Formula & Space group & Theory & Remark & Result \\
\hline
HgAsO$_{3}$ & P$\bar{3}$1m, no. 162 & vdW-DF3-opt2 & - & total magnetic moment 0.00 μB per formula unit \\
CsLiGe2 & Fd-3m & r²SCAN & - & magnetic moment 0.00 μB/formula unit \\
Fe3RhO6 & Pna21 & r²SCAN & - & net magnetisation 0.00 μB per formula unit \\
MnPd14Sb & P4/mmm & r²SCAN & - & total spin moment 0.00 μB/formula unit \\
Li2CdMnF7 & Imma, no. 74 & PBE+U & another spin order may be lower & total spin moment per formula unit 4.00 μB \\
Li3Co2RuO6 & C2 & r2SCAN+U & the magnetic order is undecided & net moment m per formula unit 0.00 Bohr magnetons \\
La$_{2}$Co$_{5}$Ga$_{4}$ & Fmmm, no. 69 & r²SCAN & - & total spin moment per formula unit 3.64 μB \\
potassium manganese fluoride & P4/mmm, no. 123 & LDA & - & total spin moment per formula unit 0.00 μB \\
Ho$_{7}$FeI$_{12}$ & R$\bar{3}$, no. 148 & r2SCAN+rVV10 & 4f moments left out; the magnetic order is undecided & total magnetic moment 1.0 μB/formula unit \\
Heusler Pd$_{2}$HfAl & Fm$\bar{3}$m, no. 225 & r²SCAN & - & magnetic moment per formula unit 0.00 μB \\
LiAsTeO$_{6}$ & P4$_{2}$nm, no. 102 & r2SCAN+rVV10 & - & magnetic moment 0.00 μB per formula unit \\
CaB$_{2}$C$_{2}$ & P4/mbm, no. 127 & r²SCAN & - & net moment per formula unit 0.00 μB \\
Fe$_{5}$Co$_{2}$Al$_{7}$ & P2/m, no. 10 & r²SCAN & - & net magnetisation 0.00 μB per formula unit \\
AgTe$_{2}$ & C2/m, no. 12 & r2SCAN+rVV10 & - & magnetic moment per formula unit 0.00 μB \\
Cs$_{3}$MgF$_{5}$ & P4/mmm, no. 123 & r²SCAN & - & net magnetic moment 0.00 μB per formula unit \\
Ru$_{4}$SiAs & P2$_{1}$/m, no. 11 & PBE & - & total spin moment per formula unit 0.00 μB \\
Th$_{3}$TlC & Pm$\bar{3}$m, no. 221 & r²SCAN & - & magnetic moment 0.00 μB per formula unit \\
KTaTe2 & P63/mmc & HSE06+D3 & - & net moment 0.00 μB/formula unit \\
MnCo$_{2}$As & I$\bar{4}$, no. 82 & r²SCAN & - & magnetic moment per formula unit 6.29 μB \\
TiPd$_{3}$In & C2/c, no. 15 & r²SCAN & - & net magnetic moment 0.00 μB/formula unit \\
L10 PtZn & P4/mmm & PBE & - & magnetic moment 0.00 μB/formula unit \\
rubidium nickel tribromide & P6$_{3}$/mmc, no. 194 & r2SCAN+rVV10 & - & net moment 0.00 μB/formula unit \\
LaLuSc$_{2}$O$_{6}$ & Pmc2$_{1}$, no. 26 & r²SCAN & - & net magnetic moment 0.00 μB/formula unit \\
BaSr$_{4}$O$_{5}$ & R$\bar{3}$m, no. 166 & r2SCAN+U & - & magnetic moment 0.00 μB/formula unit \\
RbIn(CO$_{3}$)$_{2}$ & R$\bar{3}$, no. 148 & HSE06 & - & net moment per formula unit 0.00 μB \\
HgPtO2 & C2/m & r2SCAN+D4 & - & total spin moment 0.00 μB/formula unit \\
MnCo$_{4}$Ge$_{6}$ & I$\bar{4}$2m, no. 121 & vdW-DF-cx & - & magnetic moment 4.59 μB per formula unit \\
Nb$_{2}$Cr$_{3}$Si$_{3}$ & Amm2, no. 38 & r²SCAN & - & magnetic moment 0.00 μB/formula unit \\
La$_{2}$Mn$_{6}$O$_{9}$ & R$\bar{3}$, no. 148 & r2SCAN+U & - & magnetic moment per formula unit 0.00 μB \\
MgAs$_{2}$ & Pna2$_{1}$, no. 33 & r2SCAN+rVV10 & - & total magnetic moment 0.00 μB/formula unit \\
Ta$_{3}$Cu & P4/mmm, no. 123 & r²SCAN & - & total magnetic moment 0.00 μB per formula unit \\
strontium yttrium niobate & I4mm, no. 107 & r²SCAN & - & total magnetic moment per formula unit 0.00 μB \\